First-principles data

Within r²SCAN, ScMgCo (I4mm) is found to have an E_hull of 115 meV per atom, a cohesive energy E_c of 3.57 eV per atom, a density of states at the Fermi energy of 0.44 per eV per atom, an unrenormalized Sommerfeld coefficient γ_0 of 3.12 mJ/(mol K²) and a crystallographic density D_x of 3.94 g/cm^3.